Calculated properties

crystal & space group & method & result \\
\hline
La2ScSi2 & P4/mbm, no. 127 & r2SCAN meta-GGA & unit-cell volume (10 atoms) 255.9 Å³; volume per atom 25.59 Å³ \\
Sc2PdCu & Fm-3m, no. 225 & HISS & unit-cell volume (Z = 4) 283.8 Å³; volume per atom 17.74 Å³ \\
NaAg3Li4S4 & P-43m, no. 215 & PET-OMAD-S (machine-learned potential) & unit-cell volume 211.0 Å³; number of formula units Z 1; volume per atom 17.58 Å³ \\
Ba(OH)2·H2O & Pmc21 & r2SCAN+rVV10 & unit-cell volume (16 atoms) 165.8 Å³; volume per atom 10.36 Å³ \\
Al2GaP3 & R3 & r2SCAN+D3(BJ) & unit-cell volume (hexagonal axes, Z = 6) 727.7 Å³; volume per atom 20.21 Å³ \\
L10 FeNi & P4/mmm, no. 123 & DFT (PBE) & unit-cell volume 22.64 Å³; number of formula units Z 1 \\
BeB4S7 & Cc, no. 9 & r2SCAN meta-GGA & unit-cell volume (48 atoms) 684.5 Å³ \\
Pd2CuGa & I4/mmm, no. 139 & DFT (PBEsol) & unit-cell volume 107.8 Å³; number of formula units Z 2 \\